Calculated properties

HgCdTe2 (100) [zincblende (110)] deposited on InSb (110), fit 2 | r²SCAN+rVV10 (remark: not checked against measurements) | valence offset (film less substrate) -0.38 eV | conduction offset (film less substrate) -0.22 eV